First-principles data

compound	symmetry	case	theory	random-phase approximation (RPA) energy change ΔE on releasing solid manganese [eV per Mn atom]
tetragonal Mn₄Rh₃Pt	I4/mmm	reaction: release_Mn	the RPA on a reaction (on r²SCAN's orbitals)	0.80